{"compound": "Ca2BiInO6", "space_group": "P2_1/c", "system": "at 300 K", "method": "r2SCAN", "cubic forces at classical thermal displacements percent of harmonic": 17, "four phonon percent of heat carrying phonons scattering": 19, "tunnelling percent of conductivity": 20}
{"compound": "In6S7", "space_group": "P2_1/m", "system": "at 300 K", "method": "r2SCAN", "cubic forces at classical thermal displacements percent of harmonic": 19, "four phonon percent of heat carrying phonons scattering": 17, "tunnelling percent of conductivity": 41}
{"compound": "ordered Ga0.25Al0.75N", "space_group": "P-43m", "system": "at 300 K", "method": "r2SCAN", "cubic forces at classical thermal displacements percent of harmonic": 12, "four phonon percent of heat carrying phonons scattering": 2, "tunnelling percent of conductivity": 1}
{"compound": "Ba2P2TeO9", "space_group": "P-1", "system": "at 300 K", "method": "r2SCAN", "cubic forces at classical thermal displacements percent of harmonic": 13, "four phonon percent of heat carrying phonons scattering": 26, "tunnelling percent of conductivity": 19}
{"compound": "ZnGeF6", "space_group": "P-31c", "system": "at 600 K", "method": "r2SCAN", "cubic forces at classical thermal displacements percent of harmonic": 24, "four phonon percent of heat carrying phonons scattering": 16, "tunnelling percent of conductivity": 22}
{"compound": "phenakite-type Li2BeF4", "system": "at 600 K", "method": "r2SCAN", "cubic forces at classical thermal displacements percent of harmonic": 30, "four phonon percent of heat carrying phonons scattering": 31, "tunnelling percent of conductivity": 46}
{"compound": "monazite-type BiPO4", "space_group": "P21/c", "system": "at 300 K", "method": "r2SCAN", "cubic forces at classical thermal displacements percent of harmonic": 13, "four phonon percent of heat carrying phonons scattering": 15, "tunnelling percent of conductivity": 29}
{"compound": "Ca2YSbO6", "space_group": "Pc", "system": "at 300 K", "method": "r2SCAN", "cubic forces at classical thermal displacements percent of harmonic": 14, "four phonon percent of heat carrying phonons scattering": 27, "tunnelling percent of conductivity": 44}
{"compound": "Ba2FeRuO6", "space_group": "Fm-3m", "system": "at 300 K", "method": "r2SCAN+U", "cubic forces at classical thermal displacements percent of harmonic": 17, "four phonon percent of heat carrying phonons scattering": 7, "tunnelling percent of conductivity": 7}
{"compound": "Mg7SiN6", "space_group": "Ibam", "system": "at 300 K", "method": "r2SCAN", "cubic forces at classical thermal displacements percent of harmonic": 15, "four phonon percent of heat carrying phonons scattering": 8, "tunnelling percent of conductivity": 11}
{"compound": "PtIn2", "space_group": "Fm-3m", "system": "at 300 K", "method": "r2SCAN", "cubic forces at classical thermal displacements percent of harmonic": 24, "four phonon percent of heat carrying phonons scattering": 10, "tunnelling percent of conductivity": 1}
{"compound": "NiC2N4H2", "space_group": "Pnnm", "system": "at 300 K", "method": "r2SCAN", "cubic forces at classical thermal displacements percent of harmonic": 16}